Q: What does r2SCAN+rVV10 give for Pt₃Bi₂S₂ (I2₁3)?
A: The volume of the conventional unit cell is 602.8 Å³ and the number of atoms in the cell is 28.

Task: estimate the HSEsol result for KCu₄AsS₄ (P2₁).
Answer: cell volume V (Z = 2) 381.8 Å³

Q: What does EAM (force field) give for Fe₃CoPdNi (Amm2)?
A: The unit cell volume (12 atoms) is 145.5 Å³.

Task: estimate the MACE-MPA-0 (machine-learned potential) result for MnNi3Sn8 (P422).
Answer: unit cell volume 237.0 Å³ and number of atoms in the cell 12

Q: What does GGA-PBEsol give for Nb₃V₂W₃ (Cmmm)?
A: The unit cell volume is 250.8 Å³, the number of formula units Z is 2 and the volume per atom is 15.68 Å³.

Q: What does LDA give for Si5C2Ge3 (Cm)?
A: The cell volume is 310.0 Å³ and the number of formula units Z is 2.

Q: What does MACE-MPA-0 (machine-learned potential) give for PtAlO₄ (Pmmm)?
A: The volume of the unit cell (Z = 2) is 124.3 Å³.

Task: estimate the r²SCAN result for BaCuScSe₃ (Cmcm).
Answer: unit cell volume 579.1 Å³ and number of formula units Z 4

Task: estimate the r²SCAN result for AuB (I4/mmm).
Answer: cell volume (Z = 4) 115.3 Å³ and volume per atom 14.42 Å³

Q: What does HSE give for SrPtO₃ (Cmcm)?
A: The cell volume is 246.6 Å³, the number of atoms in the cell is 20 and the volume per atom is 12.33 Å³.

Q: What does r2SCAN+U give for Ag₃Cu₃Mn₂O₁₀ (P1̄)?
A: The volume of the unit cell is 225.2 Å³ and the number of atoms in the cell is 18.

Task: estimate the r2SCAN+U result for CoGa(BO₃)₂ (R3̄).
Answer: conventional cell volume (hexagonal axes, Z = 3) 246.3 Å³ and volume per atom 8.210 Å³